Simulation summary

When tetragonal TlLaTiO$_{4}$ [P4/nmm] is calculated with r2SCAN+rVV10, the computed band gap of a free layer is 2.91 eV.